Calculated properties

[r²SCAN] Pr2O2Te (I4/mmm) (remark: 4f moments left out): M_tot = 0.00 μB per formula unit
[r2SCAN+rVV10] ScTeSe (Cmcm): magnetic moment per formula unit = 0.00 μB
[PBE+U] CuFeMnO4 (Cmcm) (remark: another spin order may be lower): magnetic moment = 1.99 μB/formula unit
[r2SCAN+U] VIn2FeO6 (Pca2_1): magnetic moment = 2.0 μB/formula unit
[r²SCAN] SrCaSi (Pnma): total magnetic moment = 0.00 μB per formula unit
[r²SCAN] Cs2SiF6 (P-3m1): total magnetic moment per formula unit = 0.00 μB
[r²SCAN] NbZr2ScN4 (I-4m2): total spin moment = 0.00 μB/formula unit
[r²SCAN] Al3Ga4Zn3Ge3N13 (C222_1): total spin moment per formula unit = 0.00 μB